First-principles data

At the r²SCAN+SOC level, PdSe3Si (No. 12) (remark: The undoped crystal's own electrons and holes change the coefficient by 10 μV/K or more up to 10¹⁸ per cm³ at 900 K, and the second set's often at heavier doping and lower temperature too. Those values hang on the gap, and on giving electrons and holes the same relaxation time. r2SCAN usually makes a gap too narrow) shows a Seebeck coefficient at zero doping and T = 600 K of -649 uV/K and a Seebeck coefficient at zero doping and T = 900 K of -464 uV/K. According to r²SCAN+SOC, Tl2Pt2O7 (Fd-3m) (remark: The undoped crystal's own electrons and holes change the coefficient by 10 μV/K or more up to 10¹⁹ per cm³ at 900 K, and the second set's often at heavier doping and lower temperature too. Those values hang on the gap, and on giving electrons and holes the same relaxation time. r2SCAN usually makes a gap too narrow. HSE06 gives these bands a gap of 1.70 eV) has a Seebeck coefficient at zero doping and T = 600 K of -414 uV/K and a Seebeck coefficient at zero doping and T = 900 K of -313 uV/K. According to HSE06+SOC, Y3Au3Sb4 (I-43d) has a Seebeck coefficient at zero doping and T = 600 K of -476 uV/K and a Seebeck coefficient at zero doping and T = 900 K of -345 uV/K. According to r²SCAN+SOC, CaRh2Ge2 (I4/mmm) (remark: The undoped crystal's own electrons and holes change the coefficient by 10 μV/K or more up to 10²¹ per cm³ at 300 K, up to 10²¹ at 600 K and up to 10²¹ at 900 K, and the second set's often at heavier doping and lower temperature too. Those values hang on the overlap, and on giving electrons and holes the same relaxation time. HSE06 gives these bands no gap) has a Seebeck coefficient at zero doping and T = 300 K of 0 uV/K, a Seebeck coefficient at zero doping and T = 600 K of 1 uV/K and a Seebeck coefficient at zero doping and T = 900 K of 1 uV/K. According to HSE06+SOC, NiSe7Ta2 (No. 12) has a Seebeck coefficient at zero doping and T = 300 K of -7 uV/K, a Seebeck coefficient at zero doping and T = 600 K of -3 uV/K and a Seebeck coefficient at zero doping and T = 900 K of -2 uV/K. At the r²SCAN+SOC level, CuInPt2 (No. 123) (remark: The undoped crystal's own electrons and holes change the coefficient by 10 μV/K or more up to 10²¹ per cm³ at 300 K, up to 10²¹ at 600 K and up to 10²¹ at 900 K, and the second set's often at heavier doping and lower temperature too. Those values hang on the overlap, and on giving electrons and holes the same relaxation time) shows an intrinsic Seebeck coefficient along the a axis at 300 K of 2 uV/K, an intrinsic Seebeck coefficient along the a axis at 600 K of 5 uV/K, an intrinsic Seebeck coefficient along the a axis at 900 K of 7 uV/K, a c-axis Seebeck coefficient αc (undoped, T = 300 K) of -1 uV/K, a c-axis Seebeck coefficient αc (undoped, T = 600 K) of -3 uV/K and a c-axis Seebeck coefficient αc (undoped, T = 900 K) of -5 uV/K. At the r²SCAN+SOC level, AgIn3Sb2Te2 (No. 115) (remark: The undoped crystal's own electrons and holes change the coefficient by 10 μV/K or more up to 10¹⁹ per cm³ at 300 K, up to 10¹⁹ at 600 K and up to 10²⁰ at 900 K, and the second set's often at heavier doping and lower temperature too. Those values, of which some even have their sign reversed, hang on the gap, and on giving electrons and holes the same relaxation time. r2SCAN usually makes a gap too narrow. HSE06 gives these bands a gap of 0.27 eV) shows an intrinsic Seebeck coefficient along the a axis at 600 K of -69 uV/K, an intrinsic Seebeck coefficient along the a axis at 900 K of -83 uV/K, a c-axis Seebeck coefficient αc (undoped, T = 300 K) of -68 uV/K, a c-axis Seebeck coefficient αc (undoped, T = 600 K) of -77 uV/K and a c-axis Seebeck coefficient αc (undoped, T = 900 K) of -101 uV/K. According to HSE06+SOC, LiP5 (No. 33) has a Seebeck coefficient at zero doping and T = 900 K of -262 uV/K. According to r²SCAN+SOC, CrN4Y2 (No. 11) has an intrinsic Seebeck coefficient along the direction of highest electrical conductivity at 900 K of 198 uV/K, a thermoelectric power of the undoped crystal along its second-best conducting axis at 900 K of -446 uV/K and an intrinsic Seebeck coefficient along the least conductive principal axis at 900 K of -156 uV/K. According to r²SCAN+SOC, 413 MAX phase AlN3Ti4 (remark: The undoped crystal's own electrons and holes change the coefficient by 10 μV/K or more up to 10²¹ per cm³ at 300 K, up to 10²¹ at 600 K and up to 10²¹ at 900 K, and the second set's often at heavier doping and lower temperature too. Those values, of which some even have their sign reversed, hang on the overlap, and on giving electrons and holes the same relaxation time. r2SCAN can close a real gap. HSE06 gives these bands no gap) has a Seebeck coefficient at zero doping and T = 600 K of -30 uV/K and a Seebeck coefficient at zero doping and T = 900 K of -42 uV/K. At the r²SCAN+SOC level, IrSSb (No. 29) (remark: The undoped crystal's own electrons and holes change the coefficient by 10 μV/K or more up to 10¹⁸ per cm³ at 900 K, and the second set's often at heavier doping and lower temperature too. Those values hang on the gap, and on giving electrons and holes the same relaxation time. r2SCAN usually makes a gap too narrow. HSE06 gives these bands a gap of 1.79 eV) shows an intrinsic Seebeck coefficient along the a axis at 900 K of -343 uV/K, a b-axis Seebeck coefficient αb (undoped, T = 900 K) of -265 uV/K and a c-axis Seebeck coefficient αc (undoped, T = 900 K) of -220 uV/K. At the r²SCAN+SOC level, SbSiSe3 (R-3) (remark: The undoped crystal's own electrons and holes change the coefficient by 10 μV/K or more up to 10¹⁹ per cm³ at 900 K, and the second set's often at heavier doping and lower temperature too. Those values hang on the gap, and on giving electrons and holes the same relaxation time. r2SCAN usually makes a gap too narrow. HSE06 gives these bands a gap of 0.89 eV) shows a Seebeck coefficient at zero doping and T = 600 K of -249 uV/K and a Seebeck coefficient at zero doping and T = 900 K of -106 uV/K. At the r²SCAN+SOC level, rhombohedral BiI3 shows an intrinsic Seebeck coefficient along the a axis at 900 K of -517 uV/K and a c-axis Seebeck coefficient αc (undoped, T = 900 K) of -253 uV/K. According to r²SCAN+SOC, Ir2P2Sr (No. 154) (remark: The undoped crystal's own electrons and holes change the coefficient by 10 μV/K or more up to 10¹⁸ per cm³ at 300 K, up to 10²⁰ at 600 K and up to 10²⁰ at 900 K, and the second set's often at heavier doping and lower temperature too. Those values, of which some even have their sign reversed, hang on the gap, and on giving electrons and holes the same relaxation time. r2SCAN usually makes a gap too narrow. HSE06 gives these bands a gap of 0.51 eV) has a Seebeck coefficient at zero doping and T = 300 K of -73 uV/K, a Seebeck coefficient at zero doping and T = 600 K of -54 uV/K and a Seebeck coefficient at zero doping and T = 900 K of -54 uV/K. According to r²SCAN+SOC, Cu2HgSSiTe3 (No. 8) (remark: The undoped crystal's own electrons and holes change the coefficient by 10 μV/K or more up to 10¹⁸ per cm³ at 300 K, up to 10¹⁹ at 600 K and up to 10²⁰ at 900 K, and the second set's often at heavier doping and lower temperature too. Those values, of which some even have their sign reversed, hang on the gap, and on giving electrons and holes the same relaxation time. r2SCAN usually makes a gap too narrow. HSE06 gives these bands a gap of 0.70 eV) has an intrinsic Seebeck coefficient along the direction of highest electrical conductivity at 300 K of 96 uV/K, an intrinsic Seebeck coefficient along the direction of highest electrical conductivity at 600 K of 9 uV/K, an intrinsic Seebeck coefficient along the direction of highest electrical conductivity at 900 K of -37 uV/K, a thermoelectric power of the undoped crystal along its second-best conducting axis at 300 K of -243 uV/K, a thermoelectric power of the undoped crystal along its second-best conducting axis at 600 K of -159 uV/K and a thermoelectric power of the undoped crystal along its second-best conducting axis at 900 K of -125 uV/K. At the r²SCAN+SOC level, Ag2Mo2O7 (No. 2) shows a Seebeck coefficient at zero doping and T = 900 K of -342 uV/K. At the r²SCAN+SOC level, Cu2GaInS4 (No. 82) (remark: The undoped crystal's own electrons and holes change the coefficient by 10 μV/K or more up to 10¹⁹ per cm³ at 900 K, and the second set's often at heavier doping and lower temperature too. Those values hang on the gap, and on giving electrons and holes the same relaxation time. r2SCAN usually makes a gap too narrow. HSE06 gives these bands a gap of 1.67 eV) shows a Seebeck coefficient at zero doping and T = 600 K of -479 uV/K and a Seebeck coefficient at zero doping and T = 900 K of -311 uV/K. According to r²SCAN+SOC, CdInSSb (No. 160) (remark: The undoped crystal's own electrons and holes change the coefficient by 10 μV/K or more up to 10¹⁹ per cm³ at 300 K, up to 10¹⁹ at 600 K and up to 10²⁰ at 900 K, and the second set's often at heavier doping and lower temperature too. Those values hang on the gap, and on giving electrons and holes the same relaxation time. r2SCAN usually makes a gap too narrow. HSE06 gives these bands a gap of 0.04 eV) has a Seebeck coefficient at zero doping and T = 300 K of 41 uV/K, a Seebeck coefficient at zero doping and T = 600 K of 15 uV/K and a Seebeck coefficient at zero doping and T = 900 K of -1 uV/K. According to HSE06+SOC, RhIn3 (P42/mnm) has a Seebeck coefficient at zero doping and T = 300 K of -2 uV/K, a Seebeck coefficient at zero doping and T = 600 K of -4 uV/K and a Seebeck coefficient at zero doping and T = 900 K of -10 uV/K. At the r²SCAN+SOC level, Mg2PtSi (P63/mmc) (remark: The undoped crystal's own electrons and holes change the coefficient by 10 μV/K or more up to 10²¹ per cm³ at 300 K, up to 10²¹ at 600 K and up to 10²¹ at 900 K, and the second set's often at heavier doping and lower temperature too. Those values hang on the overlap, and on giving electrons and holes the same relaxation time) shows a Seebeck coefficient at zero doping and T = 300 K of 1 uV/K, a Seebeck coefficient at zero doping and T = 600 K of 2 uV/K and a Seebeck coefficient at zero doping and T = 900 K of 2 uV/K. According to r²SCAN+SOC, GaGePSr2 (No. 11) (remark: The undoped crystal's own electrons and holes change the coefficient by 10 μV/K or more up to 10¹⁸ per cm³ at 300 K, up to 10¹⁹ at 600 K and up to 10²⁰ at 900 K, and the second set's often at heavier doping and lower temperature too. Those values hang on the gap, and on giving electrons and holes the same relaxation time. r2SCAN usually makes a gap too narrow. HSE06 gives these bands a gap of 0.39 eV) has an intrinsic Seebeck coefficient along the least conductive principal axis at 600 K of -33 uV/K and an intrinsic Seebeck coefficient along the least conductive principal axis at 900 K of -47 uV/K. According to r²SCAN+SOC, Ba2Mg2Sb3 (No. 12) (remark: The undoped crystal's own electrons and holes change the coefficient by 10 μV/K or more up to 10¹⁸ per cm³ at 600 K and up to 10¹⁹ at 900 K, and the second set's often at heavier doping and lower temperature too. Those values hang on the gap, and on giving electrons and holes the same relaxation time. r2SCAN usually makes a gap too narrow. HSE06 gives these bands a gap of 0.68 eV) has an intrinsic Seebeck coefficient along the direction of highest electrical conductivity at 300 K of 93 uV/K, an intrinsic Seebeck coefficient along the direction of highest electrical conductivity at 600 K of 74 uV/K, an intrinsic Seebeck coefficient along the direction of highest electrical conductivity at 900 K of 78 uV/K, a thermoelectric power of the undoped crystal along its second-best conducting axis at 300 K of -232 uV/K and a thermoelectric power of the undoped crystal along its second-best conducting axis at 600 K of -68 uV/K.